Crystal & Method & Remark & Result \\
\hline
monolayer PtSe2/Tl(0001) & r2SCAN+rVV10 & - & unrelaxed work of separation 0.581 J/m²; spacing 2.914 Å; work function of the contact 3.632 eV; change of vacuum level on adding the sheet 1.020 eV \\
monolayer α-In2Se3 (octahedral In down) on Pb(111) & r2SCAN+rVV10 & - & unrelaxed work of separation 0.550 J/m²; spacing 3.04 Å; work function of the contact 3.86 eV \\
monolayer PtSe2/Ti(0001) & r2SCAN+rVV10 & the sheet didn't stay whole & unrelaxed work of separation 4.63 J/m²; spacing 1.95 Å; work function of the contact 4.63 eV; change of vacuum level on adding the sheet 0.637 eV \\
monolayer WSi2N4/Au(100) & r2SCAN+rVV10 & - & unrelaxed work of separation 0.487 J/m²; spacing 3.114 Å; work function of the contact 5.141 eV; change of vacuum level on adding the sheet -0.786 eV \\
monolayer InSe/Al(100) & r2SCAN+rVV10 & - & unrelaxed work of separation 0.298 J/m²; spacing 3.31 Å; work function of the contact 4.40 eV; change of vacuum level on adding the sheet 0.0295 eV \\